Calculated properties

When La<sub>4</sub>IrTeS<sub>2</sub> (P2/m) is calculated with r²SCAN+rVV10, the unscreened Drude plasma energy is 2.43 eV, the minimum unscreened plasma energy over polarizations is 1.89 eV, the energy of the lowest-lying plasmon is 11.39 eV, the total solar absorptance of an opaque surface is 64 %, the luminous transmittance T<sub>lum</sub> for a 10 nm thin film is 57 % and the hyperbolic window width is 0.00 eV.
We ran DFT (r2SCAN) on Y<sub>4</sub>Ni<sub>4</sub>In (C2/m) and found that its unscreened Drude plasma energy is 3.18 eV, its minimum unscreened plasma energy over polarizations is 2.44 eV, its energy of the lowest-lying plasmon is 13.21 eV, its plasmonic quality factor −ε<sub>1</sub>/ε<sub>2</sub> at 633 nm is 0.29, its total solar absorptance of an opaque surface is 38 % and its luminous transmittance T<sub>lum</sub> for a 10 nm thin film is 26 %.